formula; space group; system; method; result
Li2(OH)I; #62; point defect V_H, under the most favorable growth conditions for the defect; r²SCAN with HSE06 band edges; "formation energy at the VBM for charge state +1 0.73 eV; formation energy at the VBM for charge state 0 2.11 eV; formation energy at the VBM for charge state -1 4.43 eV"
Pm-3m K3OI(110) on Pnma YF3(010); -; -; r²SCAN+rVV10 with HSE06 band edges; "valence band offset Ev(K3OI) − Ev(YF3) 8.06 eV; conduction band offset Ec(K3OI) − Ec(YF3) 0.10 eV"
ZnY2F8; #12; -; PBEsol; lowest optical phonon frequency at Γ (imaginary shown as negative) 101.3 cm^-1
LaZn2Ge2; #139; -; r²SCAN; resistivity–mean free path product along the worst axis 50.4 ×10⁻¹⁶ Ω m²
Ta3O6N; #8; -; G0W0 from r²SCAN; calculated smallest vertical QP gap minus fundamental QP gap (G₀W₀ without e–h interaction) 0.40 eV
CsAgCl2; #129; -; r²SCAN; "a-axis lattice constant 5.063 Å; lattice parameter c 9.859 Å; density 4.096 g/cm3; average nearest-neighbor distance 2.802 Å"
Pd3Sn2S2; #199; -; r²SCAN; "Pd 4d orbital occupancy per atom 9.1; Pd 4d-band center vs. EF (occupied states) -3.47 eV; Sn 5s orbital occupancy per atom 1.7; Sn 5s-band center vs. EF (occupied states) -6.91 eV; Sn 5p orbital occupancy per atom 2.1; Sn 5p-band center vs. EF (occupied states) -3.43 eV"
Sr2AgAu6Ga; #12; -; r²SCAN; "Ga 4p orbital occupancy per atom 2.7; Ga 4p-band center vs. EF (occupied states) -3.46 eV"
Sr2PoBr2; #164; -; r²SCAN+rVV10 shifted to the HSE06 gap; "refractive index at 589 nm (E ⊥ c) 2.26; c-axis refractive index at 589 nm 2.18"
AlSb0.75As0.25/AlSb0.3125As0.6875 heterostructure on a (001) InAs0.3125P0.6875 substrate; -; -; HSE06 + SOC; "conduction band offset Ec(AlAs0.6875Sb0.3125) − Ec(AlAs0.25Sb0.75) -0.200 eV; valence band offset Ev(AlAs0.25Sb0.75) − Ev(AlAs0.6875Sb0.3125) 0.283 eV; calculated bandgap of AlSb0.75As0.25 1.368 eV; calculated bandgap of AlSb0.3125As0.6875 1.450 eV"
MgGeP; #164; -; r²SCAN; "R(450 nm) 32 %; R(550 nm) 29 %; R(633 nm) 24 %; R(650 nm) 24 %"
In3RbNa2BiAs; #156; -; PBEsol; DOS within ~0.2 eV of EF 0.191 states/eV per atom